DFT (r2SCAN) run on Sc2SiI in P6_3/mmc, hexagonal finished: shear modulus = 34 GPa, Young's modulus = 83 GPa
r²SCAN+rVV10 run on SnHgCs2Po4 in C2, monoclinic finished: shear modulus = 5 GPa, Young's modulus = 13 GPa